Calculated properties

Calculations on HfTe (P4/nmm) with r²SCAN+D3(BJ) yield a volume of the unit cell (Z = 2) of 98.61 Å³.